Simulation summary

## ordered Sn0.5Ge0.25Si0.25O2 (No. 12)
r²SCAN+rVV10 results
formation energy: -2.1 eV per atom

## ordered Hf0.5Zr0.5SeTe (No. 10)
rev-vdW-DF2 results
formation energy: -1.1 eV per atom